Calculated properties

Formula  System  Method  Median free path (heat carriers) [nm]  Median speed (heat carriers) [km/s]  Median lifetime (heat carriers) [ps]
gaspéite (NiCO$_3$)  temperature: 600 K  r2SCAN+U  11  3.8  2.6